[PET-OMAD-S (machine-learned potential)] Hf1 Si4 Ti1 (space group Amm2, #38): unit cell volume (12 atoms) = 179.0 Å³
[DFT-r2SCAN] HgIn4Sb4Te (space group R3m): unit cell volume (hexagonal axes) = 1061 Å³, number of atoms in the cell = 30
[DFT-r2SCAN] Mg1 Nb2 Si1 (space group Fmm2, #42): unit cell volume = 1716 Å³, number of atoms in the cell = 96
[CHGNet 0.3.0 (machine-learned potential)] Fe3Ga (space group Immm): unit cell volume = 95.20 Å³, number of atoms in the cell = 8, volume per atom = 11.90 Å³
[r2SCAN+rVV10] EuCl3 (space group P63/m): unit cell volume (Z = 2) = 196.6 Å³
[DFT-PBEsol] LiAu3 (space group Pm-3m): unit cell volume (4 atoms) = 63.28 Å³
[DFT-r2SCAN] Cl1 Eu1 O4 Sb2 (space group P4/mmm, #123): unit cell volume (8 atoms) = 127.8 Å³
[r2SCAN0] La2Si3O9 (space group P63/m): unit cell volume = 402.4 Å³, number of atoms in the cell = 28